Simulation summary

We ran r2SCAN+U on LiCo2F6 (P42nm) and found that its largest magnetic moment from the spin density integrated over an atomic sphere is 3.12 μB, its average spin splitting within 1 eV below the valence band maximum is 0.038 eV, its avg. spin splitting (CBM to CBM + 1 eV) is 0.040 eV and its E(best non-AM order) − E(best AM order) is 2.2 meV per magnetic atom.
We ran r2SCAN+rVV10 on hexagonal RbAuCl<sub>2</sub> (P6<sub>3</sub>/mmc, hexagonal) and found that its E_above_hull is 137 meV/atom, its cohesive energy is 3.04 eV per atom, its density ρ is 3.56 g/cc and its spin-orbit-corrected formation energy per atom is -1.204 eV per atom.
We ran r2SCAN+rVV10 on Nb3SbS6 (R3m) and found that its density ρ is 4.75 g/cc, its signed distance to the hull of all other phases (positive above) is 1 meV/atom, its cohesive energy is 5.28 eV per atom and its DOS(E<sub>F</sub>) is 0.30 per eV per atom.
When cubic germania (Pa-3, cubic) (carriers: electrons) is calculated with PBEsol, with the gap widened to HSE06's, the ion-clamped dielectric constant (E<sub>g</sub> increased to the HSE06 value) is 4.8 and the total (electronic + ionic) dielectric constant with the gap shifted to that of HSE06 is 19.7.
When rhombohedral Sr<sub>9</sub>Ni<sub>7</sub>O<sub>21</sub> (R-3c, rhombohedral) is calculated with r2SCAN+U, the elastic constant C<sub>11</sub> is 189 GPa, the elastic constant C<sub>12</sub> is 61.7 GPa, the elastic constant C<sub>13</sub> is 73.1 GPa, the elastic constant C<sub>33</sub> is 278 GPa, the elastic constant C<sub>44</sub> is 50.3 GPa and the elastic constant C<sub>14</sub> is -0.3 GPa.
We ran HSE06+BSE on orthorhombic bismuth(III) phosphate (Cmcm, orthorhombic) and found that its lowest direct exciton binding energy is 0.607 eV, its lowest bright exciton energy is 4.908 eV and its refractive index at 589 nm including excitonic effects is 2.131.
We ran r²SCAN on TaCrSi (P-62m) and found that its density of states at the Fermi level with spin-orbit coupling is 0.45 per eV per atom and its spin-orbit-corrected cohesive energy E<sub>coh</sub> is 5.66 eV per atom.
When CsBaPO4 (P21/m) is calculated with r²SCAN, the m<sub>n</sub>* at 24° to the bc-plane normal is 0.46 m₀, the effective electron mass in the b direction is 0.50 m₀ and the effective mass m<sub>n</sub>* for electrons 8° away from [10−1] is 0.53 m₀.
When orthorhombic RePt<sub>2</sub> (Cmcm, orthorhombic) is calculated with HSE06, the lowest optical phonon frequency at Γ (imaginary shown as negative) is 98.32 cm⁻¹.
When orthorhombic Rb<sub>2</sub>MnCrS<sub>4</sub> (Fddd, orthorhombic) (temperature: 300 K) is calculated with r2SCAN+rVV10, the frequency ω at which the normalized cumulative κ<sub>L</sub> reaches 50% is 60 cm⁻¹ and the frequency ω at which the normalized cumulative κ<sub>L</sub> reaches 90% is 181 cm⁻¹.
We ran DD-r2SCANH on thoreaulite (Ta<sub>2</sub>SnO<sub>6</sub>) (uniaxially strained by -2% along [010]) and found that its computed bandgap is 3.5 eV.
When rhombohedral CaZn<sub>2</sub>TeO<sub>6</sub> (R3, rhombohedral) is calculated with HSE06, the computed min. direct gap is 4.00 eV, the computed electronic band gap E<sub>g</sub> with SOC included is 3.94 eV and the computed min. direct gap (incl. SOC) is 4.00 eV.